First-principles data

With r2SCAN+U, we obtain for Ni$_3$TeO$_6$ in C2 a cell volume V of 225.6 Å³ and a number of atoms in the cell of 20.
Calculations on W$_4$Ta in R$\bar{3}$m with r²SCAN yield a cell volume V (hexagonal axes) of 243.7 Å³, a number of atoms in the cell of 15 and a volume per atom of 16.25 Å³.
With PBEsol+D3, we obtain for InSbSe2Te in R3m a cell volume V (hexagonal axes, 15 atoms) of 397.4 Å³.
With r²SCAN, we obtain for Na3LiH4Se4 in P1 a cell volume V of 277.0 Å³ and a number of formula units Z of 1.
With LAK, we obtain for GaInPd$_2$ in P4/mmm a cell volume V of 68.72 Å³, a number of atoms in the cell of 4 and a volume per atom of 17.18 Å³.
Calculations on UAlBaO$_5$ in C2/c with r2SCAN+U yield a cell volume V (32 atoms) of 510.1 Å³ and a volume per atom of 15.94 Å³.
Calculations on MoTa in Cmmm with PET-OMat-S (machine-learned potential) yield a cell volume V (Z = 2) of 67.66 Å³ and a volume per atom of 16.91 Å³.
With PBE, we obtain for rutile VO$_2$ a cell volume V (Z = 2) of 59.85 Å³.
Calculations on Ag$_3$Pt in C2/m with EAM (force field) yield a cell volume V (Z = 2) of 127.2 Å³.
Calculations on ZnMn in Pm$\bar{3}$m with MACE-MPA-0 (machine-learned potential) yield a cell volume V (Z = 1) of 27.46 Å³ and a volume per atom of 13.73 Å³.
With r²SCAN, we obtain for lonsdaleite Ge a cell volume V of 91.28 Å³ and a number of atoms in the cell of 4.
With LDA, we obtain for MgS in F$\bar{4}$3m a cell volume V (Z = 4) of 179.5 Å³ and a volume per atom of 22.43 Å³.
With r2SCAN+rVV10, we obtain for TaOIBr in C2/m a cell volume V (16 atoms) of 401.9 Å³.
With r²SCAN, we obtain for Zr4SnC2Se in P-6m2 a cell volume V (8 atoms) of 138.6 Å³.
With PET-MAD-S 1.6 (machine-learned potential), we obtain for Pd$_4$Fr$_8$SbAs$_3$ in Imm2 a cell volume V (32 atoms) of 1197 Å³.
Calculations on K2BeS2 in P21/c with r²SCAN yield a cell volume V of 526.4 Å³, a number of atoms in the cell of 20 and a volume per atom of 26.32 Å³.
With r2SCAN+rVV10, we obtain for RhBa$_2$SbN in P4/mmm a cell volume V (Z = 1) of 135.3 Å³.
With vdW-DF2, we obtain for TaWVC3 in R3 a cell volume V (hexagonal axes) of 200.6 Å³ and a number of formula units Z of 3.
With LDA, we obtain for GeSe in R$\bar{3}$m a cell volume V (hexagonal axes) of 267.3 Å³, a number of formula units Z of 6 and a volume per atom of 22.28 Å³.
With MACE-MPA-0 (machine-learned potential), we obtain for GeSiO$_4$ in C2 a cell volume V of 395.9 Å³ and a number of atoms in the cell of 24.
With r2SCAN+U, we obtain for MnOF$_2$ in C2/c a cell volume V (16 atoms) of 178.1 Å³.
With PET-MAD-S 1.6 (machine-learned potential), we obtain for SnCdCs$_2$Br$_2$Cl$_4$ in I4/mmm a cell volume V (Z = 2) of 668.3 Å³.
With r²SCAN, we obtain for V3PdCu in Fmm2 a cell volume V of 263.6 Å³ and a number of atoms in the cell of 20.
Calculations on TiWN$_2$ in P$\bar{3}$m1 with PBEsol yield a cell volume V (Z = 1) of 38.92 Å³ and a volume per atom of 9.730 Å³.
With r²SCAN, we obtain for BiHgK$_2$ in I4/mmm a cell volume V (8 atoms) of 282.6 Å³ and a volume per atom of 35.32 Å³.
Calculations on CoNiCuPd in Pmm2 with SevenNet-l3i5 (machine-learned potential) yield a cell volume V of 97.91 Å³, a number of formula units Z of 2 and a volume per atom of 12.24 Å³.
Calculations on Na$_5$PO$_4$Te in P4/nmm with PBEsol yield a cell volume V (Z = 2) of 416.0 Å³.
With MACE-MPA-0 (machine-learned potential), we obtain for V$_3$HfO$_8$ in Immm a cell volume V (24 atoms) of 263.0 Å³.
With LDA, we obtain for V$_2$CSn in R$\bar{3}$m a cell volume V (hexagonal axes) of 156.5 Å³, a number of formula units Z of 3 and a volume per atom of 13.04 Å³.
With OFR2, we obtain for NbMo8 in I4/mmm a cell volume V of 282.0 Å³ and a number of formula units Z of 2.
Calculations on Sn$_3$As$_2$Se$_5$S in P1 with HSE06 yield a cell volume V of 310.4 Å³, a number of formula units Z of 1 and a volume per atom of 28.21 Å³.
Calculations on ZrSe$_2$S in P2$_1$/m with r2SCAN+rVV10 yield a cell volume V (Z = 2) of 182.0 Å³.